Calculated properties

When Ti2MoRu (No. 123) is calculated with TM, the volume of the unit cell is 60.00 Å³ and the number of formula units Z is 1.

When SrBi2SnO6 (R3) is calculated with GGA-PBEsol, the volume of the unit cell (hexagonal axes) is 464.4 Å³ and the number of formula units Z is 3.

When CuAuZnGeSe4 (No. 82) is calculated with HSE06, the volume of the unit cell (16 atoms) is 374.4 Å³.

When La5Si3 (No. 140) is calculated with rev-vdW-DF2, the volume of the unit cell (Z = 4) is 872.6 Å³.

We ran GGA-PBEsol on α-ThSi2-type LaSi2 (I41/amd) and found that its volume of the unit cell is 252.1 Å³ and its number of atoms in the cell is 12.

We ran r2SCAN+rVV10 on YBF (No. 166) and found that its volume of the unit cell (hexagonal axes) is 232.9 Å³ and its number of atoms in the cell is 18.

When Cd4TeSe3 (No. 215) is calculated with r²SCAN, the volume of the unit cell is 243.4 Å³ and the number of formula units Z is 1.

We ran PET-OMat-S (machine-learned potential) on MnFe3 (No. 25) and found that its volume of the unit cell is 40.80 Å³, its number of atoms in the cell is 4 and its volume per atom is 10.20 Å³.

We ran HSE06 on Lu10CuAu (No. 139) and found that its volume of the unit cell is 669.1 Å³, its number of formula units Z is 2 and its volume per atom is 27.88 Å³.

We ran r²SCAN on LiMg2Hf2TaN6 (No. 70) and found that its volume of the unit cell (Z = 8) is 1038 Å³.

When Rh3Co4Ti (No. 25) is calculated with SevenNet-0 (machine-learned potential), the volume of the unit cell (Z = 1) is 101.3 Å³.

When ScPdNiIn (F-43m) is calculated with BLYP, the volume of the unit cell (Z = 4) is 279.8 Å³.

When Ga4AlAs5 (No. 82) is calculated with PET-MAD-S 1.6+D3(BJ) (machine-learned potential), the volume of the unit cell is 449.4 Å³ and the number of formula units Z is 2.

We ran r2SCAN+rVV10 on fluorite-type BaF2 and found that its volume of the unit cell (Z = 4) is 234.1 Å³.

We ran GGA-PBE on K2GeBr6 (No. 128) and found that its volume of the unit cell (Z = 2) is 599.7 Å³.

We ran MACE-MPA-0 (machine-learned potential) on ScLa2FeO6 (No. 148) (remark: not the ground state) and found that its volume of the unit cell (hexagonal axes, Z = 3) is 388.9 Å³.

We ran GGA-PBEsol on Ir2BiSbP2 (No. 4) and found that its volume of the unit cell (12 atoms) is 227.6 Å³.

When Cr4IrCoSi2 (No. 115) is calculated with SevenNet-l3i5 (machine-learned potential), the volume of the unit cell is 95.39 Å³, the number of atoms in the cell is 8 and the volume per atom is 11.92 Å³.

When B2 PdAl (Pm-3m) is calculated with LDA, the volume of the unit cell (Z = 1) is 27.47 Å³ and the volume per atom is 13.73 Å³.

We ran r2SCAN+D3(BJ) on Ga3AlTeSe3 (No. 156) and found that its volume of the unit cell (16 atoms) is 416.9 Å³.

We ran rev-vdW-DF2 on rock-salt ScSe and found that its volume of the unit cell (Z = 4) is 162.5 Å³ and its volume per atom is 20.31 Å³.

When NASICON-type TlTi2(PO4)3 is calculated with r²SCAN, the volume of the unit cell (hexagonal axes, 108 atoms) is 1426 Å³.

When La5Ni2Au (No. 140) is calculated with r²SCAN, the volume of the unit cell (Z = 4) is 861.1 Å³.

When Cd(NO3)Br (No. 1) is calculated with r2SCAN+rVV10, the volume of the unit cell (12 atoms) is 190.6 Å³.